skutterudite rhodium triantimonide / DFT (r2SCAN) / field gradient Vzz (Rh): -2.47 ×10²¹ V/m² / field gradient's asymmetry (Rh): 0.00 / field gradient Vzz (Sb): -16.5 ×10²¹ V/m² / field gradient's asymmetry (Sb): 0.67 / quadrupole coupling size (Sb): 217 MHz / highest NQR line (Sb): 60.6 MHz
Ca3Au4 (R-3) / DFT (r2SCAN) / field gradient Vzz (Ca): -1.04 ×10²¹ V/m² / field gradient's asymmetry (Ca): 0.63 / quadrupole coupling size (Ca): 1.02 MHz / highest NQR line (Ca): 0.210 MHz
BaTb2Mn2O7 (C2/m) / r2SCAN+U / field gradient Vzz (Ba): 10.9 ×10²¹ V/m² / field gradient's asymmetry (Ba): 0.40 / quadrupole coupling size (Ba): 61.9 MHz / highest NQR line (Ba): 31.8 MHz / field gradient Vzz (Mn): 0.73 ×10²¹ V/m² / field gradient's asymmetry (Mn): 0.82
Ti6MoIr5 (Cmmm) / DFT (r2SCAN) / field gradient Vzz (Mo): 5.89 ×10²¹ V/m² / field gradient's asymmetry (Mo): 0.10 / quadrupole coupling size (Mo): 3.13 MHz / highest NQR line (Mo): 0.937 MHz
NaBa3Pu2O9 (P1) / r2SCAN+U / field gradient Vzz (Na): 0.33 ×10²¹ V/m² / field gradient's asymmetry (Na): 0.40 / quadrupole coupling size (Na): 0.825 MHz / highest NQR line (Na): 0.423 MHz
Ba5AgP (P21/m) / DFT (r2SCAN) / field gradient Vzz (Ag): -4.08 ×10²¹ V/m² / field gradient's asymmetry (Ag): 0.49 / field gradient Vzz (P): 0.44 ×10²¹ V/m² / field gradient's asymmetry (P): 0.14
C13H13Cl3N2OPt (P-1) / r2SCAN+rVV10 / field gradient Vzz (O): -17.2 ×10²¹ V/m² / field gradient's asymmetry (O): 0.23 / quadrupole coupling size (O): 10.6 MHz / highest NQR line (O): 3.16 MHz
ZrPtAl (P-62c) / DFT (r2SCAN) / field gradient Vzz (Zr): 5.53 ×10²¹ V/m² / field gradient's asymmetry (Zr): 0.61 / quadrupole coupling size (Zr): 23.5 MHz / highest NQR line (Zr): 6.64 MHz / field gradient Vzz (Al): 0.84 ×10²¹ V/m² / field gradient's asymmetry (Al): 0.57
CdAl2TeO6 (C2/c) / DFT (r2SCAN) / field gradient Vzz (Cd): 7.33 ×10²¹ V/m² / field gradient's asymmetry (Cd): 0.29 / field gradient Vzz (Al): -2.33 ×10²¹ V/m² / field gradient's asymmetry (Al): 0.93 / quadrupole coupling size (Al): 8.26 MHz / highest NQR line (Al): 2.21 MHz
SrSc2Te4 (Pnma) / r2SCAN+rVV10 / field gradient Vzz (Sr): 0.43 ×10²¹ V/m² / field gradient's asymmetry (Sr): 0.91 / quadrupole coupling size (Sr): 3.17 MHz / highest NQR line (Sr): 0.490 MHz
Y2RuIrIn (Imm2) / DFT (r2SCAN) / field gradient Vzz (Y): -6.36 ×10²¹ V/m² / field gradient's asymmetry (Y): 0.41 / field gradient Vzz (Ru): -6.02 ×10²¹ V/m² / quadrupole coupling size (Ru): 67.0 MHz / highest NQR line (Ru): 20.1 MHz
CePdIn5 (P4/mmm) / DFT (r2SCAN) / field gradient Vzz (Pd): -1.97 ×10²¹ V/m² / field gradient's asymmetry (Pd): 0.00 / quadrupole coupling size (Pd): 31.4 MHz / highest NQR line (Pd): 9.42 MHz
ordered Sr0.5Ca1.5Sn (Pmc2_1) / DFT (r2SCAN) / field gradient Vzz (Sr): 3.03 ×10²¹ V/m² / field gradient's asymmetry (Sr): 0.38 / quadrupole coupling size (Sr): 22.4 MHz / highest NQR line (Sr): 3.68 MHz
CrPt9Al2 (P4/mmm) / DFT (r2SCAN) / field gradient Vzz (Al): -0.07 ×10²¹ V/m² / field gradient's asymmetry (Al): 0.00 / quadrupole coupling size (Al): 0.242 MHz / highest NQR line (Al): 0.073 MHz
BaHf2F11 (Ibam) / DFT (r2SCAN) / field gradient Vzz (Ba): 1.98 ×10²¹ V/m² / field gradient's asymmetry (Ba): 0.82 / quadrupole coupling size (Ba): 11.3 MHz / highest NQR line (Ba): 6.25 MHz / field gradient Vzz (Hf): 23.5 ×10²¹ V/m² / field gradient's asymmetry (Hf): 0.49
Rb3Li2ZnF9 (P-3m1) / DFT (r2SCAN) / field gradient Vzz (Li): 0.15 ×10²¹ V/m² / field gradient's asymmetry (Li): 0.00 / quadrupole coupling size (Li): 0.143 MHz / highest NQR line (Li): 0.071 MHz / field gradient Vzz (Zn): -0.25 ×10²¹ V/m² / field gradient's asymmetry (Zn): 0.00
Li4Cu3AcF12 (Im-3) / r2SCAN+U / field gradient Vzz (Li): 0.09 ×10²¹ V/m² / field gradient's asymmetry (Li): 0.00 / quadrupole coupling size (Li): 0.085 MHz / highest NQR line (Li): 0.042 MHz / field gradient Vzz (Cu): -7.74 ×10²¹ V/m² / field gradient's asymmetry (Cu): 0.28
Ca2Ni2Si (Immm) / DFT (r2SCAN) / field gradient Vzz (Ca): -2.50 ×10²¹ V/m² / field gradient's asymmetry (Ca): 0.77 / quadrupole coupling size (Ca): 2.46 MHz / highest NQR line (Ca): 0.495 MHz / field gradient Vzz (Ni): -4.51 ×10²¹ V/m² / field gradient's asymmetry (Ni): 0.31
Hf3Cu4Sn4 (I-42m) / DFT (r2SCAN) / field gradient Vzz (Cu): 0.59 ×10²¹ V/m² / field gradient's asymmetry (Cu): 0.61 / quadrupole coupling size (Cu): 3.14 MHz / highest NQR line (Cu): 1.66 MHz
LiAc2PtO6 (P2_1/c) / DFT (r2SCAN) / field gradient Vzz (Li): 0.05 ×10²¹ V/m² / field gradient's asymmetry (Li): 0.72 / quadrupole coupling size (Li): 0.049 MHz / highest NQR line (Li): 0.027 MHz / field gradient Vzz (Ac): -11.9 ×10²¹ V/m² / field gradient's asymmetry (Ac): 0.47
NaYb2F7 (Cmm2) / DFT (r2SCAN) / field gradient Vzz (Na): 2.70 ×10²¹ V/m² / field gradient's asymmetry (Na): 0.53 / quadrupole coupling size (Na): 6.78 MHz / highest NQR line (Na): 3.54 MHz
ScTiAg4Al2 (P4/mmm) / DFT (r2SCAN) / field gradient Vzz (Sc): 0.25 ×10²¹ V/m² / field gradient's asymmetry (Sc): 0.00 / quadrupole coupling size (Sc): 1.32 MHz / highest NQR line (Sc): 0.283 MHz / field gradient Vzz (Ti): 0.07 ×10²¹ V/m² / field gradient's asymmetry (Ti): 0.00
L10-ordered FeAu / DFT (r2SCAN) / field gradient Vzz (Fe): 7.45 ×10²¹ V/m² / field gradient's asymmetry (Fe): 0.00
Y3NbO7 (C222_1) / DFT (r2SCAN) / field gradient Vzz (Nb): 11.8 ×10²¹ V/m² / field gradient's asymmetry (Nb): 0.06 / quadrupole coupling size (Nb): 90.9 MHz / highest NQR line (Nb): 15.1 MHz
Sc3RhIn2GaGe2 (Amm2) / DFT (r2SCAN) / field gradient Vzz (Ga): -9.70 ×10²¹ V/m² / field gradient's asymmetry (Ga): 0.38 / quadrupole coupling size (Ga): 40.1 MHz / highest NQR line (Ga): 20.5 MHz / field gradient Vzz (Ge): -7.82 ×10²¹ V/m² / field gradient's asymmetry (Ge): 0.10
CrMn4Ga (C2/m) / DFT (r2SCAN) / field gradient Vzz (Cr): 0.48 ×10²¹ V/m² / field gradient's asymmetry (Cr): 0.01 / quadrupole coupling size (Cr): 1.74 MHz / highest NQR line (Cr): 0.869 MHz / field gradient Vzz (Ga): 3.08 ×10²¹ V/m² / field gradient's asymmetry (Ga): 0.32
Ni2MnGe (Cmcm) / DFT (r2SCAN) / field gradient Vzz (Ni): -1.35 ×10²¹ V/m² / field gradient's asymmetry (Ni): 0.37 / quadrupole coupling size (Ni): 5.27 MHz / highest NQR line (Ni): 2.70 MHz / field gradient Vzz (Mn): 3.19 ×10²¹ V/m² / field gradient's asymmetry (Mn): 0.03
La2Cu2Ag (Cmmm) / DFT (r2SCAN) / field gradient Vzz (La): -4.27 ×10²¹ V/m² / field gradient's asymmetry (La): 0.81 / quadrupole coupling size (La): 21.3 MHz / highest NQR line (La): 4.24 MHz / field gradient Vzz (Cu): 4.95 ×10²¹ V/m² / field gradient's asymmetry (Cu): 0.05
K2BaAcF8 (I-4m2) / DFT (r2SCAN) / field gradient Vzz (Ba): -4.47 ×10²¹ V/m² / field gradient's asymmetry (Ba): 0.00 / quadrupole coupling size (Ba): 25.5 MHz / highest NQR line (Ba): 12.8 MHz / field gradient Vzz (Ac): -3.55 ×10²¹ V/m² / field gradient's asymmetry (Ac): 0.00
Rb3LiZn2F8 (P-3m1) / DFT (r2SCAN) / field gradient Vzz (Li): -0.063 ×10²¹ V/m² / field gradient's asymmetry (Li): 0.00 / quadrupole coupling size (Li): 0.061 MHz / highest NQR line (Li): 0.031 MHz / field gradient Vzz (Zn): -4.00 ×10²¹ V/m² / field gradient's asymmetry (Zn): 0.00
Rb5Te2Cl2 (Cmce) / r2SCAN+rVV10 / field gradient Vzz (Te): 39.9 ×10²¹ V/m² / field gradient's asymmetry (Te): 0.17 / field gradient Vzz (Cl): -0.95 ×10²¹ V/m² / field gradient's asymmetry (Cl): 0.45 / quadrupole coupling size (Cl): 1.87 MHz / highest NQR line (Cl): 0.965 MHz
ZrAg9 (C2/m) / DFT (r2SCAN) / field gradient Vzz (Zr): -4.70 ×10²¹ V/m² / field gradient's asymmetry (Zr): 0.83 / quadrupole coupling size (Zr): 20.0 MHz / highest NQR line (Zr): 5.44 MHz